Simulation summary

Compound; System; Functional; Remark; Result
O₆₆.₆₇Si₃₃.₃₃ glass; Pt interstitial defect, site-mean value, electron chemical potential at the VBM, atomic chemical potential from face-centered cubic Pt; r²SCAN; "the same calculation in HSE06 failed its lab check; a learned potential made the glass"; "formation energy (charge +2) 1.24 eV; formation energy (charge +1) 1.66 eV; formation energy (charge 0) 3.65 eV; formation energy (charge -1) 8.62 eV"
amorphous ZrO2; interstitial K, mean over sites, Fermi level at the valence band's top, against bcc K; r²SCAN; "the same calculation in HSE06 failed its lab check; a learned potential made the glass"; "formation energy (charge +1) -1.66 eV; formation energy (charge 0) 1.92 eV"
Si₀.₄₂₈₆N₀.₅₇₁₄ glass; Be at the Si position, site average, EF = 0 at the VBM, chemical potentials from hcp Be and elemental Si; r²SCAN; "the same calculation in HSE06 failed its lab check in oxides; a learned potential made the glass"; "formation energy (charge 0) 2.31 eV; formation energy (charge -1) 2.91 eV; formation energy (charge -2) 3.59 eV"
Ga₄₀O₆₀ glass; P at the Ga position, site-averaged, EF at VBM, chemical potentials referenced to black P and α-Ga; r²SCAN; "the same calculation in HSE06 failed its lab check; a learned potential made the glass; only 2 of 6 sites gave a value"; formation energy (charge +1) 0.02 eV
rock-salt RbBr; neutral missing Br atom, neutral charge state, unpaired electrons: 1; RPA+ on HSE06's orbitals; this method missed its lab check; formation energy (against half a free Br2 molecule) 4.58 eV
amorphous Al2O3; N on O's site, mean over sites, Fermi level at the valence band's top, against N2 molecules and O2 molecules; r²SCAN; "the same calculation in HSE06 failed its lab check; a learned potential made the glass"; "formation energy (charge +1) 4.69 eV; formation energy (charge 0) 5.30 eV; formation energy (charge -1) 6.88 eV"
Al₅₀N₅₀ glass; F interstitial defect, avg. over sites, EF = 0 at the VBM, F₂ molecule reference; HSE; "this method failed its lab check in oxides; a learned potential made the glass; the carrier often lies away from the defect"; formation energy (charge 0) -2.68 eV
amorphous Zr2Al2O7; Rh on Al's site, mean over sites, Fermi level at the valence band's top, against fcc Rh and fcc Al; r²SCAN; "the same calculation in HSE06 failed its lab check; a learned potential made the glass"; "formation energy (charge +1) 6.40 eV; formation energy (charge 0) 7.38 eV; formation energy (charge -1) 9.35 eV; formation energy (charge -2) 12.20 eV"